formula & symmetry & case & theory & remark & result \\
\hline
Fm-3m Li2O(111) on I4/mmm Bi2O2Se(112) & - & - & r2SCAN+rVV10 with HSE06 band edges & - & valence band offset (Li2O relative to Bi2O2Se) -0.87 eV \\
Ba3Mo2O8 & C2 & - & r2SCAN+U and HSE06 & - & stiffness coefficient c44 20.4 GPa; stiffness coefficient c55 28.7 GPa; stiffness coefficient c66 26.9 GPa; stiffness coefficient c15 1.2 GPa; stiffness coefficient c25 -8.9 GPa; stiffness coefficient c35 -4.8 GPa \\
AcCrOsO6 & P312, #149 & Os-189 Moessbauer spectrometry & r²SCAN & - & Os IS (vs. 189Ir source) -0.75 mm/s \\
Li2GaAlTe4 & I-4 & - & r2SCAN+rVV10 & - & ρ 4.36 g cm⁻³; E_compound − E_competing phases 1 meV/atom; E_coh 3.27 eV/atom \\
VSnO2 & R-3m, #166 & - & r²SCAN & - & a 3.068 Å; cell length c 19.88 Å \\
ScWN3 & R3c, #161 & - & r²SCAN & without LO-TO splitting & highest phonon wavenumber at q = 0 (without LO–TO splitting) 961 cm^-1 \\
Pb2B2O5 & P1 & C on O's site, site 1a at 0.9 0.43 0.41 & r2SCAN with HSE06 band edges & further charges may be stable & N_unpaired (q = +4) 0.00; N_unpaired (q = +3) 1; N_unpaired (q = +1) 1; N_unpaired (q = 0) 0.00; N_unpaired (q = -2) 0.00 \\
Ba3Mg4Au4 & Immm, #71 & neutral boron interstitial defect, 33-atom cell, from the pure elements & r²SCAN & - & ΔE_f 1.8 eV \\